ScCrIr6 in P4/mmm, No. 123 / r²SCAN / average volume per atom 14 A^3/atom